Simulation summary

Within r2SCAN+rVV10 with HSE06 band edges, a film of cubic LaAlO3(110) on rhombohedral MnTiO3(10-14) is found to have a hole barrier from LaAlO3 into MnTiO3 of -1.22 eV and an electron barrier from MnTiO3 into LaAlO3 of 0.30 eV.

orthorhombic K2HgCl4·H2O in #55 was studied in r2SCAN, where its theoretical bandgap equals 3.12 eV.

Within r2SCAN+rVV10 shifted to the HSE06 gap, triclinic C16H30N2NiO10 in #2 is found to have a n (λ = 589 nm, E at 52° to a) of 1.56, a 589 nm refractive index along an indicatrix axis inclined at 43° to b of 1.68 and a refractive index at 589 nm at 40° to the c axis of 1.70.

Within r2SCAN+rVV10, K2AgAuS2 in C2/m is found to have an atomic volume of 25.8 Å^3/atom.

Within r2SCAN+rVV10, rhombohedral Cs4La3PuTe8 in #166 is found to have a theoretical bandgap of 0.88 eV.

Within r2SCAN, monoclinic PtGa2Al8 in #12 is found to have a width of the hyperbolic region of 0.00 eV and an average imaginary part of the interband relative permittivity (800–2500 nm) of 72.

monoclinic C10H12N6O in #15 was studied in r2SCAN+rVV10, where its EFG Vzz (O) equals 23.6 ×10²¹ V/m², its ηQ(O) equals 0.80, its O NQCC (absolute value) equals 14.6 MHz and its highest zero-field quadrupole resonance frequency of the O nuclei equals 4.00 MHz.

rhombohedral Au2BiSb3 in #148 was studied in r2SCAN+rVV10, where its Au-5d N(EF) per eV per Au atom equals 0.14, its Bi-6s N(EF) per eV per Bi atom equals 0.037, its Bi-6p N(EF) per eV per Bi atom equals 0.42, its Sb-5s N(EF) per eV per Sb atom equals 0.060 and its Sb-5p N(EF) per eV per Sb atom equals 0.43.

D019 MoCo3 was studied in r2SCAN, where its 4d-projected electron count per Mo site in the occupied bands equals 5.4, its Mo 4d-band center vs. EF (occupied states) equals -3.28 eV, its 3d-projected electron count per Co site in the occupied bands equals 7.8 and its Co 3d-band center vs. EF (occupied states) equals -2.34 eV.

rhombohedral SnZnSSe in #160 was studied in LDA (remark: without LO-TO splitting), where its highest Γ-point phonon frequency equals 308 1/cm.

BaTm2NiO5 in Immm was studied in r2SCAN+U, where its shortest Ni–O bond length equals 1.87 Å, its shortest Tm–O bond length equals 2.20 Å and its shortest Ba–O bond length equals 2.84 Å.

A (001) slab of orthorhombic SnTe in #62 (Sn-terminated, with Te beneath) was studied in r2SCAN+rVV10, where its vertical relaxation of surface tin (negative towards the centre of the slab) equals -0.44 Å.

Within r2SCAN, a (100) slab of orthorhombic InN in #55 is found to have a surface ionisation energy of 5.31 eV.

Fr2TlInI6 in Fm-3m was studied in HSE06, where its E_f equals -1.12 eV per atom.

monoclinic Rb2SrPb2S4 in #12 was studied in r2SCAN+rVV10, where its energy spacing of the two uppermost valence bands equals 0.63 eV.

Ca2CrNb2O8 in P-1 was studied in r2SCAN+U, where its K0 equals 96 GPa.

orthorhombic Ta3V2W3 in #71 was studied in r2SCAN, where its E_f equals -0.06 eV per atom.

NaHgCl3 in Pnma was studied in r2SCAN+rVV10, where its effective mass of electrons along the crystallographic c axis equals 0.53 m_0, its me*[010] equals 0.61 m_0 and its conduction-band effective mass along a equals 0.64 m_0.

Within r2SCAN, monoclinic Ca2YTaO6 in #14 is found to have a 4d-projected electron count per Y site in the occupied bands of 1.2, a DOS-weighted average of E − E_VBM over occupied Y 4d states of -2.25 eV, a 5d-projected electron count per Ta site in the occupied bands of 2.3, a DOS-weighted average of E − E_VBM over occupied Ta 5d states of -3.16 eV, a 2p-projected electron count per O site in the occupied bands of 5.1 and a DOS-weighted average of E − E_VBM over occupied O 2p states of -1.59 eV.

tetragonal Pd6AuBi in #123 was studied in r2SCAN, where its plasma frequency ωp equals 3.93 eV, its root-mean-square Fermi velocity equals 3.61 ×10⁵ m/s, its electrical resistivity times electron MFP equals 13.6 ×10⁻¹⁶ Ω m², its lowest Drude plasma frequency equals 3.85 eV, its largest principal plasma frequency equals 3.97 eV and its resistivity × MFP along the best axis equals 13.2 ×10⁻¹⁶ Ω m².

Within SG4, CuMgAlSe3 in Cm is found to have an atomic volume of 22.8 Å^3/atom.

K3Ta2MoO9 in C2/m was studied in r2SCAN+U, where its shortest Mo–O bond length equals 1.89 Å, its shortest Ta–O bond length equals 1.95 Å and its shortest K–O bond length equals 2.78 Å.

BaMn2O3 in Immm (at 300 K) was studied in r2SCAN+U, where its κ_lat equals 4.9 W/m-K, its isotope-pure lattice thermal conductivity (LTC) equals 4.9 W/m-K, its polycrystalline lattice thermal conductivity (100 nm grain size) equals 3.4 W/m-K, its phonon thermal diffusivity equals 1.9 mm²/s, its CV equals 2.53 MJ/(m³ K) and its anharmonic phonon line width in % of frequency (heat-capacity-weighted average) equals 3.4.

Within HSE06, Mg on Na's site in NaPbB5O9 in P21/c (remark: further charges may be stable) is found to have a (0/1+) charge transition level above the VBM of 4.90 eV, a (0/1+) charge transition level below the CBM of 1.05 eV, a (1-/0) charge transition level above the VBM of 5.33 eV and a (1-/0) charge transition level below the CBM of 0.62 eV.

Within r2SCAN+U+rVV10, a (010) slab of monoclinic C4H6Mn2O6 in #14 (H2O-terminated, with O beneath) is found to have an energy of occupied surface states above the valence band maximum of 0.18 eV and a tensile surface stress τ averaged over in-plane directions of -0.4 N/m.

Within HSE06 + SOC, YbPo in Fm-3m is found to have an intrinsic carrier concentration ni at T = 900 K of 3.2e+18 cm⁻³.

monoclinic ordered GaTe0.5Se0.5 in #8 was studied in r2SCAN+rVV10, where its atomic volume equals 27.6 Å^3/atom.

monoclinic C11H13FO4 in #5 was studied in r2SCAN+rVV10, where its mh* along b equals 3.0 m_0 and its hole effective mass at 6° from the normal to the ab plane equals 39 m_0.

monoclinic YMg11Al in #12 was studied in r2SCAN, where its E_f equals -0.04 eV per atom.

The point defect Ge_Cu in orthorhombic BaCu6Ge2S8 in #57 (8e (0.44, 0.59, 0.55)) was studied in r2SCAN with HSE06 band edges, where its zero-phonon transition energy for electron capture by the q = +1 defect equals 1.05 eV, its lattice relaxation energy for electron capture by the +1 charge state equals 0.38 eV, its average phonon energy ⟨ħω⟩ for electron trapping at a defect of charge +1 equals 17 meV, its lower bound on the electron–phonon coupling strength (Huang–Rhys S) for electron capture at defect charge +1 equals 21.9, its classical ΔEb for nonradiative electron capture at charge +1 equals 0.29 eV and its Eem (radiative e⁻ capture, initial charge +1) equals 0.66 eV.

Within r2SCAN + SOC, hexagonal Ba3Sr3As4P2 in #189 is found to have a valence-band spin splitting Δv of 0.00 meV, a VB spin-splitting coefficient α of 0.06 eV Å and a conduction-band spin splitting of 0.00 meV.

Within Meep, on r2SCAN+rVV10, hexagonal HgTaSe2 in #187 is found to have a dense L/S contrast of the mask of 95.1 % and a mask-induced best-focus difference between two pitches of 6.1 nm.